DFT results

r²SCAN run on cubic MgPd4Al3 in Im-3m, cubic finished: calculated band gap = 0.00 eV
r²SCAN run on Mn2CoGa in Ama2 finished: D_calc = 7.50 g/cm^3, energy relative to competing phases = 27 meV/atom, atomisation energy per atom = 3.69 eV atom⁻¹, DOS at the Fermi level = 0.41 per eV per atom
r²SCAN run on orthorhombic RbCdZrF7 in Cmcm, orthorhombic finished: heat of formation = -3.44 eV atom⁻¹
r²SCAN run on monoclinic K2BeO2 in P21/c, monoclinic finished: net spin moment = 0.00 μB/atom
PBE run on SrAuSn3 in I4mm, (110) surface finished: surface energy γ = 0.41 J m-2
PBEsol with the coupling to phonons run on tetragonal Re2Al3Ge in P4mm, tetragonal finished: linear specific heat coefficient = 33.20 mJ/(mol K²)
r²SCAN run on tetragonal Ba2CdZnO2S2 in I-4m2, tetragonal finished: calculated band gap = 1.12 eV
PBEsol run on Ni2AgIn in Fm-3m finished: calculated band gap = 0.00 eV
r²SCAN run on Cs2Al2O(AsO4)2 in P-1 finished: calculated smallest valence-to-conduction band separation at the same k-point = 4.84 eV
r²SCAN run on orthorhombic NaAlF4 (sodium aluminum tetrafluoride) in Cmcm, orthorhombic finished: heat of formation = -3.60 eV atom⁻¹
r2SCAN+rVV10 run on OsTe2 in Pa-3 finished: net spin moment = 0.00 μB/atom
LDA run on Cu3Au-type ZrIr3 finished: heat of formation = -0.75 eV atom⁻¹
r2SCAN+rVV10 run on tetragonal TiNiGeSb in P4/nmm, tetragonal (remark: the magnetic order is undecided) finished: net spin moment = 0.00 μB/atom
r²SCAN run on tetragonal K2Cd2SnAs in P4mm, tetragonal finished: phonon-limited resistivity along the most conductive direction at 300 K = 21.27 micro-ohm cm, resistivity anisotropy ρ_max/ρ_min = 44.52, r2SCAN electron-phonon resistivity at 77 K in the Ziman approximation = 6.98 micro-ohm cm, phonon-limited (1/ρ)(dρ/dT) at T = 300 K from r2SCAN = 0.34 % per K, Drude relaxation time at 300 K (r2SCAN) = 14.1 fs, unscreened plasma frequency ω_p from the r²SCAN functional = 3.32 eV
PBEsol run on rock-salt ZrC in Fm-3m, +2.25% biaxial strain in the (001) plane finished: DOS near E_F (about ±0.2 eV) = 0.153 states/eV per atom, average Fermi velocity = 5.438 10⁵ m/s, isotropically averaged Drude plasma energy = 3.206 eV, Drude plasma frequency for light polarized in the basal plane = 3.233 eV, unscreened plasma frequency along c = 3.151 eV, direction-averaged ρλ = 30.18 10⁻¹⁶ Ω m²
rSCAN run on cubic LiRhGa2 in Fm-3m, cubic finished: DOS near E_F (about ±0.2 eV) = 0.345 states/eV per atom, average Fermi velocity = 8.987 10⁵ m/s
r2SCAN, with faces that a learned potential relaxed and DFT didn't run on Y2B2Cl in P-6m2, face: (0 0 1) finished: formation energy of a 5 nm nanoparticle from MLIP-relaxed slabs (no DFT relaxation) = -0.952 eV atom⁻¹
r²SCAN run on orthorhombic CsAu2As in Imma, orthorhombic finished: energy relative to competing phases = 40 meV/atom
r²SCAN run on tetragonal K2MgPd2 in P4/nmm, tetragonal finished: flat-surface absorptance averaged over the solar spectrum = 37 %, −Re(ε)/Im(ε) at a wavelength of 633 nm = 0.86, power reflection coefficient at 633 nm = 56 %, luminous transmittance in daylight (10 nm film) = 63 %, ΔR between polarizations at 633 nm = 5 points, plasma frequency anisotropy ω_p,mid/ω_p,max along the principal axes = 1
r²SCAN run on alpha-ditantalum carbide finished: DOS near E_F (about ±0.2 eV) = 0.226 states/eV per atom
r²SCAN run on beta-lanthanum metal finished: DOS near E_F (about ±0.4 eV) = 1.644 states/eV per atom
PBEsol run on NiAs-type nickel monoantimonide, under 5 GPa (remark: without LO-TO splitting) finished: highest optical phonon frequency at Γ = 289 cm⁻¹
r²SCAN run on trigonal CeAlSi2 in P-3m1, trigonal finished: max. atomic moment = 0.90 Bohr magnetons, magnetisation μ_0M = 0.14 T, abs((N_↑ − N_↓)/(N_↑ + N_↓)) at E_F = 26 %, energy change from FM to the most stable non-FM ordering = 4 meV per magnetic atom
r2SCAN+rVV10, from the optical spectrum run on tetragonal Ta3Ga2 in P4/mbm, tetragonal finished: ħω_p (Drude) = 3.93 eV